formula  space group  system  method  result
Y$_4$AsP$_2$Se  P2/m, No. 10  +0.75% (001) biaxial strain  PET-OMat-S (machine-learned potential)  lowest optical-branch frequency at the BZ center (negative for an imaginary mode) 97.97 1/cm
CaAg$_2$SiSe$_4$  I222, No. 23  -  r²SCAN+rVV10  C11 95.4 GPa; C12 34.4 GPa; C13 47.7 GPa; C22 61.9 GPa; C23 31.0 GPa; C33 46.0 GPa
Si$_3$Ge$_2$Sn  I$\bar{4}$m2, No. 119  -  GFN1-xTB (tight binding)  elastic stiffness constant C$_{44}$ 37.52 GPa; ν$_H$ 0.311; Vickers hardness (empirical model) 5.058 GPa; polycrystalline longitudinal elastic wave velocity v$_l$ 5.526 km/s; transverse elastic wave velocity in the polycrystal 2.892 km/s; Θ$_D$ (elastic) 333.6 K
Na$_3$AlS$_3$ (1 0 $\bar{2}$)  P2$_1$/c, No. 14  terminated by Na over Na and 2 S  DFT (r2SCAN)  bulk CBM minus lowest unoccupied surface-state energy 0.40 eV; average surface stress (f$_{xx}$ + f$_{yy}$)/2 (positive in tension) 0.1 N/m